formula; symmetry; system; theory; result
trigonal Ag2O (silver oxide); P-3m1, No. 164; in the unit cell of Ti2O; DFT (LDA); "density of states within about 0.2 eV of the Fermi energy 0.500 states/eV per atom; average electron speed at the Fermi level 4.906 10⁵ m/s"
hexagonal Mo2SbP; P-6m2, No. 187; in the unit cell of Mo2AsP; DFT-PBEsol; "density of states within about 0.2 eV of the Fermi energy 0.487 states/eV per atom; average electron speed at the Fermi level 5.396 10⁵ m/s; unscreened plasma energy averaged over polarisation directions 5.338 eV; ω_p (basal plane) 4.943 eV; Drude plasma frequency for light polarized along c 6.050 eV; orientation-averaged ρλ product 10.26 10⁻¹⁶ Ω m²"
Sc2PC2; I4/mmm; on the lattice of Sc2BC2; DFT-PBE; density of states within about 0.2 eV of the Fermi energy 0.312 states/eV per atom
NiAs-type PtSn; P63/mmc; at 2 GPa; DFT-PBEsol; "density of states within about 0.2 eV of the Fermi energy 0.359 states/eV per atom; average electron speed at the Fermi level 9.797 10⁵ m/s; Voigt–Reuss–Hill shear modulus 48.33 GPa; modulus of elasticity (Hill average) 131.6 GPa; second-order elastic constant C11 196.2 GPa; second-order elastic constant C12 148.6 GPa"
rhombohedral TaNbMoC2 (tantalum niobium molybdenum carbide); R3m, No. 160; in the unit cell of ZrNbMoC2; DFT (r2SCAN); "density of states within about 0.2 eV of the Fermi energy 0.560 states/eV per atom; unscreened plasma energy averaged over polarisation directions 5.555 eV; ω_p (basal plane) 5.277 eV; Drude plasma frequency for light polarized along c 6.072 eV; orientation-averaged ρλ product 8.829 10⁻¹⁶ Ω m²; ρλ figure of merit for basal-plane transport 9.611 10⁻¹⁶ Ω m²"
GeSi3C3Sn; P3m1; -; LDA (VWN); density of states within about 0.2 eV of the Fermi energy 0.223 states/eV per atom
cubic Cu-Al compound CuAl; Pm-3m, No. 221; -; DFT-PBEsol; "density of states within about 0.2 eV of the Fermi energy 0.323 states/eV per atom; average electron speed at the Fermi level 8.490 10⁵ m/s; second-order elastic constant C11 121.1 GPa; second-order elastic constant C12 131.1 GPa; second-order elastic constant C44 52.62 GPa"
PtAl5; P4/mmm; -; DFT (LDA); density of states within about 0.2 eV of the Fermi energy 0.394 states/eV per atom